Na$_{2}$NpO$_{2}$F$_{4}$ (C2/m) was studied in r2SCAN, where its electron density of states mass equals 39 m_e, its effective density of conduction states at 300 K equals 6.1e+21 per cm³, its distance to the next conduction band of its spin equals 0.27 eV, its hole density of states mass equals 40 m_e, its effective density of valence states at 300 K equals 6.2e+21 per cm³ and its distance to the next valence band of its spin equals 1.13 eV.
Pr$_{3}$UO$_{6}$Cl$_{3}$ (P6$_{3}$/m) was studied in r2SCAN, where its electron density of states mass equals 4.6 m_e, its effective density of conduction states at 300 K equals 2.5e+20 per cm³, its distance to the next conduction band equals 0.00 eV, its hole mass equals 1.4 m_e, its hole density of states mass equals 1.3 m_e and its effective density of valence states at 300 K equals 3.6e+19 per cm³.
Cs$_{2}$MnSnBr$_{6}$ (Fm$\bar{3}$m) was studied in r2SCAN+U+rVV10, where its electron density of states mass equals 0.88 m_e, its effective density of conduction states at 300 K equals 2.1e+19 per cm³, its distance to the next conduction band of its spin equals 0.55 eV, its hole mass equals 1.2 m_e, its hole density of states mass equals 2.3 m_e and its effective density of valence states at 300 K equals 8.8e+19 per cm³.
Within r2SCAN, MgGa$_{2}$S$_{4}$ (C2/c) is found to have an electron density of states mass of 0.29 m_e, an effective density of conduction states at 300 K of 4e+18 per cm³, a distance to the next conduction band of 0.40 eV, a hole mass of 3.3 m_e, a hole density of states mass of 3.5 m_e and an effective density of valence states at 300 K of 1.6e+20 per cm³.
ordered K$_{0.25}$Na$_{0.75}$H (I4/mmm) was studied in r2SCAN, where its electron density of states mass equals 0.87 m_e, its effective density of conduction states at 300 K equals 2e+19 per cm³, its distance to the next conduction band equals 0.83 eV, its hole mass equals 2.6 m_e, its hole density of states mass equals 8.1 m_e and its effective density of valence states at 300 K equals 5.8e+20 per cm³.
CrSO4·5H2O (P-1) was studied in r2SCAN+U+rVV10, where its electron density of states mass equals 12 m_e, its effective density of conduction states at 300 K equals 1.1e+21 per cm³, its distance to the next conduction band of its spin equals 0.07 eV, its distance to the conduction bottom of the other spin equals 0.33 eV, its hole density of states mass equals 15 m_e and its effective density of valence states at 300 K equals 1.5e+21 per cm³.
Am$_{2}$(CO$_{3}$)$_{2}$(C$_{2}$O$_{4}$)·2H$_{2}$O (Amm2) was studied in r2SCAN, where its electron density of states mass equals 7.3 m_e, its effective density of conduction states at 300 K equals 4.9e+20 per cm³, its distance to the next conduction band of its spin equals 0.00 eV, its distance to the conduction bottom of the other spin equals 1.73 eV, its hole mass equals 15 m_e and its hole density of states mass equals 6.2 m_e.
C14H8N2 (C2/c) was studied in r2SCAN+rVV10, where its electron density of states mass equals 5.4 m_e, its effective density of conduction states at 300 K equals 3.1e+20 per cm³, its distance to the next conduction band equals 0.00 eV, its hole mass equals 2.5 m_e, its hole density of states mass equals 4.1 m_e and its effective density of valence states at 300 K equals 2.1e+20 per cm³.
NaMoO3(IO3) (P21) was studied in r2SCAN, where its electron density of states mass equals 3.0 m_e, its effective density of conduction states at 300 K equals 1.3e+20 per cm³, its distance to the next conduction band equals 0.72 eV, its hole mass equals 1.9 m_e, its hole density of states mass equals 3.0 m_e and its effective density of valence states at 300 K equals 1.3e+20 per cm³.
InF3 (Cmcm) was studied in r2SCAN, where its electron density of states mass equals 0.53 m_e, its effective density of conduction states at 300 K equals 9.6e+18 per cm³, its distance to the next conduction band equals 2.17 eV, its hole mass equals 3.4 m_e, its hole density of states mass equals 9.1 m_e and its effective density of valence states at 300 K equals 6.8e+20 per cm³.
Within r2SCAN, monoclinic WO$_{3}$ (P2$_{1}$/c) is found to have an electron density of states mass of 1.5 m_e, an effective density of conduction states at 300 K of 4.4e+19 per cm³, a distance to the next conduction band of 0.00 eV, a hole mass of 3.0 m_e, a hole density of states mass of 7.2 m_e and an effective density of valence states at 300 K of 4.9e+20 per cm³.
Within r2SCAN, Tl$_{3}$PbCu$_{2}$F$_{9}$ (C2/m) is found to have an electron density of states mass of 10 m_e, an effective density of conduction states at 300 K of 8.3e+20 per cm³, a distance to the next conduction band of its spin of 0.25 eV, a hole mass of 7.6 m_e, a hole density of states mass of 9.5 m_e and an effective density of valence states at 300 K of 7.4e+20 per cm³.
Within r2SCAN+rVV10, C8H6BrN (P-1) is found to have an electron density of states mass of 4.6 m_e, an effective density of conduction states at 300 K of 2.5e+20 per cm³, a distance to the next conduction band of 0.16 eV, a hole mass of 5.3 m_e, a hole density of states mass of 8.1 m_e and an effective density of valence states at 300 K of 5.8e+20 per cm³.
MgCoTiP₃O₁₂ (No. 161) was studied in r2SCAN+U, where its electron density of states mass equals 35 m_e, its effective density of conduction states at 300 K equals 5.2e+21 per cm³, its distance to the next conduction band of its spin equals 0.00 eV, its hole mass equals 2.5 m_e, its hole density of states mass equals 3.0 m_e and its effective density of valence states at 300 K equals 1.3e+20 per cm³.
TbFe₃B₄O₁₂ (P3₁21, No. 152) was studied in r2SCAN+U, where its electron density of states mass equals 23 m_e, its effective density of conduction states at 300 K equals 2.7e+21 per cm³, its distance to the next conduction band of its spin equals 0.00 eV, its hole mass equals 4.4 m_e, its hole density of states mass equals 4.2 m_e and its effective density of valence states at 300 K equals 2.2e+20 per cm³.
TlCuRhBr$_{6}$ (C2) was studied in r2SCAN+rVV10, where its electron density of states mass equals 7.6 m_e, its effective density of conduction states at 300 K equals 5.3e+20 per cm³, its distance to the next conduction band of its spin equals 0.94 eV, its hole mass equals 5.5 m_e, its hole density of states mass equals 5.7 m_e and its effective density of valence states at 300 K equals 3.4e+20 per cm³.